Computed values

With r²SCAN+U, we obtain for Ca3CoMnO6 (C2/c) an effective mass of electrons of 5.00 m₀.